DFT results

VOF3 (space group Pca21) / r2SCAN+rVV10 / O quadrupolar coupling constant C_Q (absolute value) 2.58 MHz / highest O NQR frequency 0.718 MHz